FeCoPt4Ni2 [I4/mmm], (100)-oriented surface, 5.7 Å film; hybrid DFT (HSE06) (remark: doubtful: it includes the strain energy of another functional's geometry); surface energy: 1.97 J/m2
MnVTe3 [P-31c], (11-23) surface; DFT (r2SCAN); surface energy: 0.33 J/m2
Al2SeS2 [I4_1md], (100)-oriented surface, top layer Al, then a half-occupied layer of S and Al2Se2S2; r2SCAN+rVV10; surface energy: 0.68 J/m2
rock-salt LaAs [Fm-3m], (100) surface; DFT (r2SCAN); surface energy: 0.63 J/m2
Ca2PtAu [P4/mmm], (110)-oriented surface, 9.9 Å film; HSE03 (remark: doubtful: it includes the strain energy of another functional's geometry); surface energy: 0.69 J/m2
CaTiO3 [R-3c], (10-14)-oriented surface; DFT (r2SCAN); surface energy: 1.18 J/m2
LaCuTe2 [P2/m], (001)-oriented surface; r2SCAN+rVV10; surface energy: 0.29 J/m2
LaSnSe [P4/nmm], (100)-oriented surface, 12.5 Å film; r2SCAN+SOC; surface energy: 0.90 J/m2
Sc2Ni2In [P4/mbm], (100)-oriented surface, top layer Sc, then Ni; DFT (r2SCAN); surface energy: 1.58 J/m2
As5F3 [P-3], (0001)-oriented surface; r2SCAN+rVV10; surface energy: 0.08 J/m2
LiInSiO4 [Pnma], (121) surface; DFT (r2SCAN); surface energy: 1.27 J/m2
ZnAl4 [R-3m], (01-18)-oriented surface; DFT (r2SCAN); surface energy: 0.94 J/m2